{"formula": "LiCdSeH", "sg": "R-3m", "xc": "hybrid DFT (HSE06)", "atomic volume [Å³/atom]": 19.1}